First-principles data

Within PBEsol+SOC, MgTa₃Ru₄ in I4/mmm, no. 139 is found to have a critical temperature T_c (Coulomb pseudopotential μ* = 0.10) of 0.85 K and a critical temperature T_c (Coulomb pseudopotential μ* = 0.16) of 0.12 K. Within DFT (r2SCAN), Ni₂Zn₃Ge in Fd-3m, no. 227 is found to have a critical temperature T_c (Coulomb pseudopotential μ* = 0.10) of 0.17 K and a critical temperature T_c (Coulomb pseudopotential μ* = 0.16) of 0.00 K. α-YAl₃ was studied in DFT (r2SCAN), where its critical temperature T_c (Coulomb pseudopotential μ* = 0.10) equals 0.00 K and its critical temperature T_c (Coulomb pseudopotential μ* = 0.16) equals 0.00 K. Within DFT (r2SCAN), Hf2GaSb3 in P-4m2 is found to have a critical temperature T_c (Coulomb pseudopotential μ* = 0.10) of 0.87 K and a critical temperature T_c (Coulomb pseudopotential μ* = 0.16) of 0.16 K. Ti₄CN₃ in Pm-3m, no. 221 was studied in DFT (r2SCAN), where its critical temperature T_c (Coulomb pseudopotential μ* = 0.10) equals 8.2 K and its critical temperature T_c (Coulomb pseudopotential μ* = 0.16) equals 3.3 K. Heusler ScCu2Ga in Fm-3m was studied in DFT (r2SCAN), where its critical temperature T_c (Coulomb pseudopotential μ* = 0.10) equals 0.25 K and its critical temperature T_c (Coulomb pseudopotential μ* = 0.16) equals 0.00 K. NiGe₂ in Fm-3m, no. 225 was studied in DFT (r2SCAN), where its critical temperature T_c (Coulomb pseudopotential μ* = 0.10) equals 0.58 K and its critical temperature T_c (Coulomb pseudopotential μ* = 0.16) equals 0.00 K.